DFT results

MACE-MPA-0 (machine-learned potential) gives PdPtNi2Si2 [P21/m] a volume of the unit cell (12 atoms) of 154.1 Å³ and a volume per atom of 12.84 Å³. r²SCAN+rVV10 gives Sr₃SnN [No. 194] a unit cell volume (10 atoms) of 292.1 Å³.